Simulation summary

Task: estimate the HSE06 result for the point defect Mg<sub>La</sub> in La<sub>3</sub>ONS<sub>2</sub> (space group C2/m, monoclinic) (Wyck. 4i, x/a = 0.2, y/b = 0, z/c = 0.67).
Answer: (-1/0) charge transition level above the VBM 0.78 eV and (-1/0) charge transition level below the CBM 2.15 eV

Q: What does HSE06 give for a magnesium-for-samarium substitution in ν-samarium borate (lattice site 2i, frac. coords [0.06, 0.35, 0.27]) (remark: further charges may be stable; 4f levels left out)?
A: The (-1/0) charge transition level above the VBM is 1.00 eV and the (-1/0) charge transition level below the CBM is 5.97 eV.

Q: What does HSE06 give for the point defect F<sub>O</sub> in Sr<sub>3</sub>Ga<sub>2</sub>O<sub>6</sub> (space group I4/mmm, tetragonal) (Wyckoff position 8g (0, 0.5, 0.08))?
A: The (0/+1) charge transition level above the VBM is 2.83 eV and the (0/+1) charge transition level below the CBM is 0.02 eV.

Q: What does r²SCAN with HSE06 band edges give for interstitial F in CsSbF6 (space group R-3)?
A: The (0/+1) charge transition level above the VBM is 1.44 eV, the (0/+1) charge transition level below the CBM is 6.41 eV, the (-1/0) charge transition level above the VBM is 3.50 eV and the (-1/0) charge transition level below the CBM is 4.36 eV.